| formula | space group | functional | VB1–VB2 splitting [eV] |
|---|---|---|---|
| LaPmO2Br2 | P4mm | r2SCAN+rVV10 | 0.00 |